First-principles data

SiC (P3m1), ε_[11-20] = +3%, uniaxial by PET-OMAD-S (machine-learned potential) => lowest optical phonon at the zone centre (negative if imaginary) 158.3 cm⁻¹